- AsPd5Tl [No. 123]: r2SCAN temperature coefficient of resistivity at room temperature 0.35 % per K, 77 K resistivity 2.7 μΩ·cm, 300 K resistivity of a 8 nm line along the most conductive of the three axes 42 μΩ·cm, current-weighted electron mean free path at room temperature 26 nm, Drude lifetime τ_D at room temperature 33 fs, electron thermal conductivity k_e at room temperature (WF law) 51 W/mK
- AgCd2GaS4 [No. 121], Ni-on-Ga substitution: r2SCAN with HSE06 band edges (remark: further charges may be stable) (-/0) thermodynamic transition level above the valence band edge 1.13 eV, (-/0) thermodynamic transition level below the conduction band edge 0.97 eV